1. Ba5CmO6 [C2/m]: r2SCAN meta-GGA Bader volume averaged over Ba sites 25.0 Å³, ⟨V_Bader⟩(Cm) 18.3 Å³, Bader volume averaged over O sites 16.0 Å³
2. CsK2I3 [P-3m1]: G0W0+BSE n_BSE(589 nm) 1.743
3. P₂O₅ [P321, trigonal]: r2SCAN meta-GGA heat of formation -2.03 eV per atom [measured: P4O10 (phase not stated): formation enthalpy = -2984 kJ/mol (298 K)]
4. MnRu [Pm3̄m, cubic]: r2SCAN meta-GGA 3d-projected local density of states at the Fermi level per eV per manganese atom 0.24, 4d-projected local density of states at the Fermi level per eV per ruthenium atom 0.54
5. SrMnSb₂ [P4/nmm, tetragonal]: DFT (PBEsol) (remark: not the ground state) volume per atom 26.1 A^3/atom
6. MgRuB₄ [Pbam, orthorhombic]: r2SCAN meta-GGA ωp 3.23 eV, Fermi-surface rms average of vF 3.66 ×10⁵ m/s, ρ0λ product 18.3 ×10⁻¹⁶ Ω m², lowest Drude plasma frequency 2.01 eV, maximum plasma frequency 4.47 eV, ρλ along the most favorable axis 9.41 ×10⁻¹⁶ Ω m²
7. CS2 [Pbcn], at 2 GPa: HSE06+D3 volume per atom 23.2 A^3/atom
8. AgNi3O2F6 [P-3m1]: r2SCAN+U 4d-projected local density of states at the Fermi level per eV per silver atom 1.03, 3d-projected local density of states at the Fermi level per eV per nickel atom 0.15, 2p-projected local density of states at the Fermi level per eV per oxygen atom 0.22, 2p-projected local density of states at the Fermi level per eV per fluorine atom 0.11